Computed values

* Y3Cu3Sb4 (I-43d): r²SCAN+rVV10 cell volume (40 atoms) 864.4 Å³
* Si3C2Ge (I-4m2): PET-OMat-S (machine-learned potential) cell volume (12 atoms) 161.3 Å³, volume per atom 13.45 Å³
* Ga3AlTeSe3 (P3m1): r²SCAN+D4 cell volume (8 atoms) 209.5 Å³, volume per atom 26.19 Å³
* Ca2PN3 (Cmc21): vdW-DF3-opt2 cell volume 330.1 Å³, number of formula units Z 4, volume per atom 13.75 Å³
* BaPdPtSb2 (I4/mmm): r²SCAN cell volume (20 atoms) 494.0 Å³
* MgHgSe2 (I-42d): r²SCAN cell volume 445.1 Å³, number of formula units Z 4, volume per atom 27.82 Å³
* MgTa2N3 (P63/mcm): r²SCAN cell volume (Z = 4) 245.3 Å³
* Lu2Dy2Ni2C5 (Pmm2): PBE cell volume 151.1 Å³, number of atoms in the cell 11, volume per atom 13.74 Å³
* BaLaP2O8 (P-3m1): MACE-MPA-0 (machine-learned potential) cell volume (Z = 1) 213.9 Å³
* InAl5As6 (C2): r²SCAN cell volume (Z = 2) 568.8 Å³, volume per atom 23.70 Å³
* TaWSSe3 (Pm): PBE+D3(BJ) cell volume (Z = 2) 240.2 Å³
* Ga5P2As3 (Imm2): WC cell volume (20 atoms) 441.7 Å³
* V2CoNi2Si4 (P3m1): MACE-MPA-0 (machine-learned potential) cell volume 122.9 Å³, number of formula units Z 1
* TaNi5Bi2 (I4/mmm): r²SCAN+rVV10 cell volume (Z = 2) 261.0 Å³
* CdAl2GeN4 (I-42m): r²SCAN cell volume 187.1 Å³, number of formula units Z 2, volume per atom 11.69 Å³
* Mg2Y6N (Fm-3m): r²SCAN cell volume 967.8 Å³, number of atoms in the cell 36
* Se5S3 (P1): rVV10 cell volume 220.7 Å³, number of formula units Z 1
* AgPSe (Pnma): r²SCAN cell volume (12 atoms) 272.6 Å³
* Cu2SnTe2S (Cc): r²SCAN cell volume 611.0 Å³, number of formula units Z 4
* AgGa2AsSe2 (I-4m2): r²SCAN+rVV10 cell volume 286.4 Å³, number of atoms in the cell 12, volume per atom 23.87 Å³
* Mg4ZnS5 (R-3m): PET-MAD-S 1.6 (machine-learned potential) cell volume (hexagonal axes) 521.4 Å³, number of formula units Z 3, volume per atom 17.38 Å³
* TlLuSe2 (R-3m): r²SCAN cell volume (hexagonal axes) 336.0 Å³, number of atoms in the cell 12
* Nb6Mn8Ni8Si7 (Fm-3m): PBE cell volume (116 atoms) 1457 Å³
* BaYHf2N4 (R-3m): r²SCAN cell volume (hexagonal axes) 342.0 Å³, number of atoms in the cell 24